formula, symmetry, system, experimental value, functional, remark, result
wurtzite BAs, #186, temp. 600 K, -, DFT-r2SCAN, -, κph 340 W/m-K; monoisotopic lattice thermal conductivity 350 W/m-K; κ_lat (grain size 100 nm) 83 W/m-K; lattice thermal diffusivity 120 mm²/s; volumetric specific heat at constant volume 2.71 MJ/(m³ K); heat-capacity-weighted anharmonic linewidth (% of frequency) 0.12
CaRu2S2O4, #5, -, -, DFT-PBEsol, doubtful, O–neighbour distance averaged over the 2 closest atoms 1.940 Å; S–neighbour distance averaged over the 2 closest atoms 2.310 Å
Dy2CO, #15, -, -, DFT-HSE06, 4f levels left out, calculated energy band gap 0.0 eV
CsDyMo2O8, P2/c, "(100) surface, ending in half a plane of Cs over O, from the bulk band edges", -, DFT-HSE06, 4f levels left out, surface IP 6.0 eV
titanium iridium silicide (TiIrSi), #189, -, -, DFT-r2SCAN, -, ⟨ε2^inter⟩ (800–2500 nm) 30
C13H14N2O3, #4, -, -, r2SCAN+rVV10, -, formation energy per atom -0.2 eV per atom
In0.6875Al0.3125As0.5625Sb0.4375/GaSb on GaSb(001), -, -, -, HSE06 + SOC, -, conduction band offset Ec(GaSb) − Ec(In0.6875Al0.3125As0.5625Sb0.4375) 0.299 eV; valence band offset Ev(In0.6875Al0.3125As0.5625Sb0.4375) − Ev(GaSb) -0.349 eV; calculated Eg(In0.6875Al0.3125As0.5625Sb0.4375) 0.639 eV; calculated Eg(GaSb) 0.589 eV
ThPtSn intermetallic, #216, -, -, DFT-r2SCAN, -, centre wavenumber of the strongest Raman band 108 cm⁻¹; area fraction of the most intense Raman line in per cent 99; scattering efficiency of the strongest Raman line 39000 ×10⁻⁹ per cm per sr; Raman efficiency (total) 40000 ×10⁻⁹ per cm per sr; average electronic permittivity εel 21.94
FePd6Pt5 intermetallic, #71, -, -, DFT-r2SCAN, -, Fe atomic magnetic moment μ(Fe) 3.59 μB
SrRhO2, Cmcm, -, -, DFT-r2SCAN, -, Curie–Weiss θ 95 K
MnCo3Pt2Ni2 intermetallic, #115, pressure: 4 GPa, -, DFT-r2SCAN, -, length of lattice vector a 3.654 Å; lattice constant c 7.269 Å; theoretical density 12.65 g/cm^3; average distance from each atom to its closest neighbor 2.541 Å; shortest Co–X distance (X in the first shell) 2.516 Å; maximum first-shell Co–neighbour separation r_max 2.639 Å
lanthanum technetium bromide (La7TcBr12), #148, -, -, r2SCAN+rVV10, -, first-neighbor distance r(La–Tc) 2.82 Å; first-neighbor distance r(La–Br) 3.02 Å
Ba2Pd6AgSi, C2/m, -, -, DFT-r2SCAN, "metallic, and in good metals electrons carry most of the heat", bulk modulus divided by modulus of rigidity 2.73; longitudinal wave velocity 3.73 km/s; shear wave velocity 1.85 km/s; Debye-averaged speed of sound 2.08 km/s; Debye temperature (ΘD) 221 K; minimum phonon thermal conductivity 0.53 W/m-K
TiNbC2, P4/mmm, -, -, isotropic Eliashberg theory in r2SCAN, -, "superconducting critical temperature Tc (isotropic Migdal–Eliashberg, r2SCAN) 4.8 K"
CeHf3O8, P1, holes, -, r2SCAN + SOC, -, "Seebeck coefficient (1e+18 cm⁻³ doping, 300 K) 658 uV/K; Seebeck coefficient (1e+19 cm⁻³ doping, 300 K) 460 uV/K; Seebeck coefficient (1e+20 cm⁻³ doping, 300 K) 267 uV/K; Seebeck coefficient (1e+21 cm⁻³ doping, 300 K) 110 uV/K"
potassium thallium uranium sulfide (K2TlUS4), #10, -, -, r2SCAN+rVV10, -, size of the spin moment per uranium atom with spin-orbit interaction included 1.08 μB
Rb2ZnSn intermetallic, #63, -, -, DFT-r2SCAN, -, "m*h,a 0.88 mₑ; mh* (∥ c) 1.0 mₑ; hole mass along the b-axis 3.3 mₑ"
PtRu8 intermetallic, #139, -, -, PET-OMat-S (machine-learned potential), -, lowest optical phonon frequency at Γ (imaginary shown as negative) 121.8 cm⁻¹
KMgAsTe3, #11, -, -, r2SCAN+rVV10, -, Mg quadrupolar coupling magnitude 2.08 MHz; frequency of the uppermost Mg NQR line 0.559 MHz; EFG Vzz (As) -7.64 ×10²¹ V/m²; EFG asymmetry parameter η at the As site 0.36; As quadrupolar coupling magnitude 57.4 MHz; frequency of the uppermost As NQR line 29.3 MHz
SnB4O7, #31, -, "density = 4.44 g/cm³ (β, calculated from X-ray cell)", DFT-r2SCAN, -, modulus of rigidity (G) 126 GPa; Young's modulus of elasticity 293 GPa; negative ratio of transverse to axial strain 0.17; theoretical density 4.44 g/cm^3; bulk modulus (K) 146 GPa; elastic anisotropy (universal index) 0.08
Sm6Fe2Ga intermetallic, #71, (011) surface plane, -, DFT-r2SCAN, -, surface energy per unit area 1.1 J/m²
cesium magnesium indium sulfide (CsMgInS3), #63, -, -, vdW-DF3-opt2, -, formation energy per atom -1.1 eV per atom
Y2Ag2Se3S, Cm, at 300 K, -, DFT-r2SCAN, -, frequency at which the normalised accumulated lattice thermal conductivity for 100 nm crystallites reaches 50% 44 cm⁻¹; frequency at which the normalised accumulated lattice thermal conductivity for 100 nm crystallites reaches 90% 143 cm⁻¹
ScSiTe3, #148, -, -, rev-vdW-DF2, -, mean atomic volume 30 Å3/atom